Simulation summary

Fe1 O56 Pt15 Sc16 in R-3m / r2SCAN meta-GGA / largest atomic moment 1.76 μB / magnetisation 0.02 T
Se5 V3 in C2/m / r2SCAN+rVV10 (remark: the magnetic order is undecided) / largest atomic moment 1.87 μB / magnetisation 0.36 T / size of the spin polarisation at Fermi level 96 % / lead of parallel spins over the best other order 1 meV per magnetic atom
O1 Ti3 Zn2 in P4₁32 / r2SCAN meta-GGA (remark: the magnetic order is undecided) / largest atomic moment 0.32 μB / magnetisation 0.23 T / size of the spin polarisation at Fermi level 35 % / lead of parallel spins over the best other order 1 meV per magnetic atom
Ag1 Cr1 Se4 V1 in P4₁22 / r2SCAN+rVV10 / largest atomic moment 2.91 μB / magnetisation 0.32 T / size of the spin polarisation at Fermi level 65 % / lead of parallel spins over the best other order 37 meV per magnetic atom
As4 Co1 Fe1 Rh1 Sb1 in P1 / r2SCAN+rVV10 / largest atomic moment 2.16 μB / magnetisation 0.00 T / size of the spin polarisation at Fermi level 0.00 %
As1 Co1 Ge1 Ni1 in Pmn2₁ / r2SCAN meta-GGA / largest atomic moment 0.55 μB / magnetisation 0.14 T / size of the spin polarisation at Fermi level 33 % / lead of parallel spins over the best other order 13 meV per magnetic atom
Ag1 Ge4 Mn5 in Pbcm / r2SCAN meta-GGA (remark: the magnetic order is undecided) / largest atomic moment 3.65 μB / magnetisation 1.21 T / size of the spin polarisation at Fermi level 17 % / lead of parallel spins over the best other order 0.0 meV per magnetic atom
MnTa2Te6 in C2/m / r2SCAN+rVV10 (remark: the magnetic order is undecided) / largest atomic moment 3.54 μB / magnetisation 0.15 T / size of the spin polarisation at Fermi level 1 % / lead of parallel spins over the best other order -2 meV per magnetic atom